Computed values

According to r2SCAN+U, monoclinic CrMgSi2O6 (C2/c) has a Cr 3d electron count per atom (filled states) of 4.4, a normalized first moment of the occupied Cr 3d projected density of states about the VBM of -1.52 eV, a Si 3p electron count per atom (filled states) of 0.9, a normalized first moment of the occupied Si 3p projected density of states about the VBM of -7.07 eV, an O 2p electron count per atom (filled states) of 5.2 and a normalized first moment of the occupied O 2p projected density of states about the VBM of -5.29 eV. According to r2SCAN, tetragonal ReZnSr2O6 (I4/m) has a Zn 3d electron count per atom (filled states) of 9.9, a band center ε_3d − E_F of occupied Zn states of -6.48 eV, a Re 5d electron count per atom (filled states) of 4.1, a band center ε_5d − E_F of occupied Re states of -6.47 eV, an O 2p electron count per atom (filled states) of 5.1 and a band center ε_2p − E_F of occupied O states of -4.71 eV. According to r2SCAN, orthorhombic ZnCuMg (Imma) has a Cu 3d electron count per atom (filled states) of 9.8, a band center ε_3d − E_F of occupied Cu states of -3.23 eV, a Zn 3d electron count per atom (filled states) of 10 and a band center ε_3d − E_F of occupied Zn states of -7.62 eV. According to r2SCAN, Ca2Cu4AsP3 (P-4m2) has a Cu 3d electron count per atom (filled states) of 9.7, a band center ε_3d − E_F of occupied Cu states of -3.47 eV, an As 4s electron count per atom (filled states) of 1.8, a band center ε_4s − E_F of occupied As states of -11.37 eV, an As 4p electron count per atom (filled states) of 3.9 and a band center ε_4p − E_F of occupied As states of -4.24 eV.